DFT results

P63/mmc Ti(0001) on Pnma Ca2Sn(100) by r2SCAN+rVV10 (remark: this method failed a lab check: work of separation) → W<sub>sep</sub> 1.59 J/m2
L12 Ni3Ge (Pm-3m) by r2SCAN meta-GGA → resistivity ρ at 300 K 38.0 μΩ·cm
Bi3AsO6 (P-1) by r2SCAN meta-GGA → theoretical band gap 3.04 eV
orthorhombic Ca<sub>4</sub>N<sub>2</sub>S (Cmcm) by HSE06 with spin-orbit coupling where it matters, averaged at 300 K, over all directions → ⟨m<sub>h</sub>*⟩ (HSE06) 1.33 m0